DFT results

DFT (PBEsol) gives Ti2InGe (titanium indium germanide) (P63/mmc) a lowest q = 0 optical phonon frequency ν_opt (minus sign if imaginary) of 69.13 cm-1, a phonon resistivity ρ_ph perpendicular to c at T = 300 K of 39.74 uOhm cm, a phonon contribution to the c-axis resistivity at 300 K of 72.28 uOhm cm, a λ_e-ph of 0.312 and an electron MFP at 300 K of 4.632 nm.

DFT (PBEsol) gives Zr6AgBi2 (P-62m) a line resistivity at 8 nm linewidth and 300 K (square cross-section) of 34.4 uOhm cm.